Calculated properties

r2SCAN gives intermetallic Li2PdAg2 (P4/mmm) a unit cell volume of 297.0 Å³ and a number of atoms in the cell of 20.

r2SCAN predicts that K2BaPuO6 (P21/c) has a cell volume (Z = 2) of 354.6 Å³ and a volume per atom of 17.73 Å³.

MACE-MPA-0 (machine-learned potential) predicts that ordered Sn0.25Ge0.75O2 (C2/m) has a cell volume V (24 atoms) of 249.7 Å³.

r2SCAN gives Rh3PdBe3 (I4mm) a unit cell volume of 156.7 Å³ and a number of formula units Z of 2.

revTPSS predicts that columbite NiNb2O6 has a unit cell volume of 401.0 Å³ and a number of atoms in the cell of 36.

PET-OMat-S (machine-learned potential) gives VFeCoSi (vanadium iron cobalt silicide) (F-43m) a unit cell volume of 180.6 Å³ and a number of formula units Z of 4.

PET-OMat-S (machine-learned potential) predicts that InAl4Sb5 (Imm2) has a cell volume of 627.4 Å³ and a number of atoms in the cell of 20.

PBEsol gives MgCdZnS3 (magnesium cadmium zinc sulfide) (P3m1) a unit cell volume (Z = 1) of 132.6 Å³ and a volume per atom of 22.10 Å³.